{"formula": "Hf₂ZrN", "sg": "Cmmm", "xc": "DFT-HSE06", "volume of the unit cell (Z = 2) [Å³]": 141.7, "volume per atom [Å³]": 17.72}
{"formula": "MgSc₂Se", "sg": "R-3m", "xc": "DFT-HSE06", "unit-cell volume (hexagonal axes, 12 atoms) [Å³]": 274.8}
{"formula": "La₃BO₃N₂", "sg": "Pnma", "xc": "DFT-r2SCAN", "unit-cell volume (Z = 4) [Å³]": 519.8, "volume per atom [Å³]": 14.44}
{"formula": "Y₃CoPt", "sg": "P2₁/c", "xc": "DFT-r2SCAN", "cell volume [Å³]": 468.2, "number of atoms in the cell": 20, "volume per atom [Å³]": 23.41}
{"formula": "SrCeN2", "sg": "R-3m", "xc": "r2SCAN+rVV10", "volume of the conventional unit cell (hexagonal axes) [Å³]": 203.8, "number of atoms in the cell": 12, "volume per atom [Å³]": 16.98}
{"formula": "MgNiC₂", "sg": "P4/nmm", "xc": "DFT-HSE06", "unit cell volume (8 atoms) [Å³]": 81.97}
{"formula": "Li₄Ni₇O₁₄", "sg": "P-1", "xc": "r2SCAN+U", "unit cell volume [Å³]": 231.2, "number of formula units Z": 1}
{"formula": "AlGaPBi", "sg": "Cc", "xc": "DFT-r2SCAN", "unit cell volume (16 atoms) [Å³]": 407.5}
{"formula": "Nb₂Co₅GaB₂", "sg": "P4/mbm", "xc": "DFT-r2SCAN", "unit cell volume [Å³]": 219.4, "number of atoms in the cell": 20, "volume per atom [Å³]": 10.97}
{"formula": "Co₄Cu₃", "sg": "I4/mmm", "xc": "PET-OMat-S (machine-learned potential)", "unit cell volume (Z = 2) [Å³]": 157.8, "volume per atom [Å³]": 11.27}
{"formula": "VGaO2", "sg": "R-3m", "xc": "DFT-r2SCAN", "cell volume (hexagonal axes) [Å³]": 131.7, "number of atoms in the cell": 12, "volume per atom [Å³]": 10.98}
{"formula": "Ti₂ZrMoS₈", "sg": "C2/m", "xc": "GFN1-xTB (tight binding)", "unit cell volume [Å³]": 476.6, "number of formula units Z": 2}